Computed values

In<sub>2</sub>S<sub>3</sub> (indium sulfide) in #9
functional: r²SCAN+rVV10
electron mass (at 7° from the normal to the ab plane): 0.21 m_e
electron mass (across that direction): 0.24 m_e